* PbAt₂, 2D form, 2L, θ = 180°, At atop At: rev-vdW-DF2 binding energy per unit area between the two layers 0.123 J m-2
* ZnSnO₃, 2D form, bilayer, 180° twist, O above subsurface O: BEEF-vdW binding energy per unit area between the two layers 0.187 J m-2